Within DFT (r2SCAN), ScNi2B (scandium nickel boride) [P6_222] is found to have an orbital-resolved DOS at EF for Sc 3d (eV⁻¹ per Sc atom) of 0.29, an orbital-resolved DOS at EF for Ni 3d (eV⁻¹ per Ni atom) of 0.13 and an orbital-resolved DOS at EF for B 2p (eV⁻¹ per B atom) of 0.10.

Hg4S3Te3Zn2 [P3m1] was studied in Stillinger-Weber (force field), where its average volume per atom equals 27.4 Å³ per atom.

LaPt2CuGa2 intermetallic [Cmmm] was studied in DFT (r2SCAN), where its electric field gradient Vzz at La equals -3.58 ×10²¹ V/m², its magnitude of the La quadrupole coupling constant equals 17.8 MHz, its max. NQR freq. (La) equals 3.81 MHz, its electric field gradient Vzz at Cu equals 1.20 ×10²¹ V/m² and its (Vxx − Vyy)/Vzz at the Cu site equals 0.90.

The H_i defect in Al2O3 glass (arithmetic mean over sites, Fermi level at EV, with respect to molecular H2) was studied in DFT (r2SCAN) (remark: the same calculation in HSE06 failed its lab check; a learned potential made the glass), where its formation energy in charge state +1 equals -2.17 eV, its formation energy in charge state 0 equals 2.27 eV and its formation energy in charge state -1 equals 3.72 eV.

Within DFT (r2SCAN), Rh4Pt5Cu intermetallic [P4/mmm] is found to have a rigidity modulus of 107 GPa, a tensile modulus of 279 GPa, a ν of 0.31, a crystal density of 16.8 g/cc, a bulk modulus (K) of 246 GPa and a universal elastic anisotropy (AU) of 0.33.

Within DD-r²SCANH with spin-orbit coupling, zinc thioaluminate [Fd-3m] is found to have a DD-r²SCANH direct–fundamental gap difference Eg,dir − Eg of 0.00 eV.

Ca7Cl2H12 [P-6] was studied in DFT (r2SCAN), where its n (E ⊥ c) equals 1.990 and its refractive index nc (E ∥ c) equals 1.965.

Cu2VS4 (copper vanadium sulfide) [P-42m] was studied in SCAN+rVV10, where its electronic density of states near the Fermi level (within about 0.4 eV) equals 0.619 states/eV per atom.

Within DFT (r2SCAN), the (10-10) surface of CaZn5 [P6/mmm] (ending in half a plane of CaZn over Zn) is found to have a γ_surf of 1.17 J/m^2.

Within SOGGA, Ag2PbCdCl6 [R3] (remark: doubtful) is found to have an electron effective mass m* of 2.31 mₑ.

Within r²SCAN+SOC, holes in Hf2Pt2GaSb [I-42d] (remark: The undoped crystal's own electrons and holes change the coefficient by 10 μV/K or more up to 10¹⁸ per cm³ at 900 K, and the second set's often at heavier doping and lower temperature too. Those values hang on the gap, and on giving electrons and holes the same relaxation time. HSE06 gives these bands a gap of 1.20 eV) is found to have a thermopower S with 1e+18 carriers/cm³ at 600 K of 630 uV/K, a thermopower S with 1e+19 carriers/cm³ at 600 K of 432 uV/K, a thermopower S with 1e+20 carriers/cm³ at 600 K of 240 uV/K and a thermopower S with 1e+21 carriers/cm³ at 600 K of 84 uV/K.

Within r²SCAN+U, brownmillerite Mn2O5Sr2 [Ima2] is found to have an electron density-of-states effective mass of 1.9 mₑ, a 300 K effective density of conduction-band states NC of 6.6e+19 per cm³, a separation between the lowest conduction band and the next one of the same spin of 0.10 eV, an energy offset to the CBM of the other spin channel of 0.13 eV, an effective mass of holes of 2.3 mₑ and a valence-band density-of-states effective mass of 1.8 mₑ.

ZrVCu2Sn4 intermetallic [P4mm] was studied in PET-OMat-S (machine-learned potential), where its G_VRH equals 33.39 GPa, its aggregate Young's modulus Y (VRH) equals 88.72 GPa, its stiffness matrix element C11 equals 134.6 GPa, its stiffness matrix element C12 equals 67.76 GPa, its stiffness matrix element C13 equals 60.58 GPa and its stiffness matrix element C33 equals 130.2 GPa.

BaCa2ZnSnSiO8 [P3] was studied in hybrid DFT (HSE06), where its calculated VBM–CBM gap equals 4.57 eV.

Mg6Rh intermetallic [Cmcm] was studied in DFT (r2SCAN), where its bandwidth of hyperbolic dispersion equals 0.00 eV and its ⟨ε2^inter⟩ (800–2500 nm) equals 43.

Within DFT (r2SCAN), the (130) CSV3 surface [Cmcm] is found to have a γ_surf of 1.11 J/m^2.

Within DFT (r2SCAN), CGa2Mn6N [Fm-3m] is found to have a magnetic moment per atom of 0.00 Bohr magnetons per atom.

Within DFT (r2SCAN), FeNiAu2 intermetallic [P4mm] is found to have an electric field gradient Vzz at Fe of 2.08 ×10²¹ V/m², a (Vxx − Vyy)/Vzz at the Fe site of 0.00, an electric field gradient Vzz at Ni of -1.54 ×10²¹ V/m², a (Vxx − Vyy)/Vzz at the Ni site of 0.00, a magnitude of the Ni quadrupole coupling constant of 6.04 MHz and a max. NQR freq. (Ni) of 3.02 MHz.

Within r²SCAN with HSE06 band edges, the Y_Ge defect in germanium-I (in the growth regime where the defect forms most readily) is found to have a formation energy ΔEf with the Fermi level at the center of the bandgap of 3.12 eV.

Within DFT (r2SCAN), C2NZr3 [P-3m1] is found to have a stiffness matrix element C11 of 483 GPa, a stiffness matrix element C12 of 120 GPa, a stiffness matrix element C13 of 121 GPa, a stiffness matrix element C33 of 473 GPa, a stiffness matrix element C44 of 184 GPa and a stiffness matrix element C14 of 4.2 GPa.

YPt3P (yttrium platinum phosphide) [P4mm] ((001) in-plane biaxial strain of -3%) was studied in DFT (PBEsol) (remark: without LO-TO splitting), where its ω_max(Γ) equals 457 cm^-1.

Within DFT (r2SCAN), Ba3Zn9Ga2 intermetallic [Immm] is found to have a bare Drude plasma energy of 3.40 eV, a minimum unscreened plasma energy over polarizations of 2.09 eV, a lowest-energy plasmon of 10.19 eV, a −ε1/ε2 at 633 nm of 0.39, a percentage of solar radiation absorbed by an opaque slab of 36 % and a luminous transmittance of a 10 nm thick film of 29 %.

Within DFT (r2SCAN), LaCo3Cu2 intermetallic [P6/mmm] is found to have a relative change in magnetic moment per unit volumetric strain, (dM/M)/(dV/V) of 0.73 and a bulk modulus (K) of 114 GPa.

LiCaCrF6 [P312] was studied in r²SCAN+U, where its energy above hull (E_hull) equals 0.0 meV atom⁻¹ and its crystal density equals 3.23 g/cc.